First-principles data

Q: What does MACE-MPA-0 (machine-learned potential) give for K₂NbO₆Ta (No. 107)?
A: The formation energy is -2.71 eV per atom.

Task: estimate the r2SCAN+rVV10 result for C10H15Br2N3Zn (P-1).
Answer: shortest N–H distance 1.02 Å, shortest H–C distance 1.08 Å, shortest N–C distance 1.27 Å, shortest N–Zn distance 2.07 Å and shortest Zn–Br distance 2.41 Å

Q: What does r2SCAN give for CoRu₃W (No. 8) (+1% strain applied along the [001] axis)?
A: The lattice parameter along the a axis is 8.465 Å, the b-axis length is 3.745 Å, the c-axis length is 6.019 Å, the calculated density is 13.47 g/cm³, the mean NN distance is 2.602 Å and the smallest first-neighbour distance of tungsten is 2.594 Å.

Q: What does r2SCAN give for Ba₃F₂N₂Sr (No. 8)?
A: The electron density-of-states effective mass is 0.92 m0, the conduction-band effective DOS at 300 K is 2.2e+19 cm^-3, the energy difference between the first and second conduction bands is 0.76 eV, the effective mass of a hole (m*h) is 9.3 m0, the m*_DOS,h is 19 m0 and the effective density of states in the valence band at 300 K is 2.1e+21 cm^-3.